| Formula | Space group | Method | Remark | Energy relative to the ordered I-4 structure [meV atom⁻¹] |
|---|---|---|---|---|
| CaMgPb2P4 | Ama2 | SCAN+rVV10 | doubtful: it includes the strain energy of another functional's geometry | 57.43 |